First-principles data

When the FeMgO6Si2 (001) surface (C2/c) (terminated by O over O, O and Si) is calculated with r²SCAN+U, the surface LUMO depth below the bulk conduction band minimum is 0.59 eV and the scalar surface stress ½ Tr f (positive if tensile) is 2.7 N/m.
We ran r²SCAN+rVV10 on the hexagonal antiperovskite Ba3BiN (10-10) surface (terminated by Bi over Ba) and found that its surface LUMO depth below the bulk conduction band minimum is 0.19 eV and its scalar surface stress ½ Tr f (positive if tensile) is 0.2 N/m.
We ran r²SCAN+U on a (100) slab of FeSO4 (ferrous sulfate) (Pnma) (terminated by half a layer of Fe over 3 O) and found that its surface LUMO depth below the bulk conduction band minimum is 0.33 eV and its scalar surface stress ½ Tr f (positive if tensile) is -1.0 N/m.
We ran r²SCAN+U on the FeNiO5P (010) surface (Pnma) (terminated by half a layer of Ni over O) and found that its surface LUMO depth below the bulk conduction band minimum is 0.20 eV and its scalar surface stress ½ Tr f (positive if tensile) is 1.3 N/m.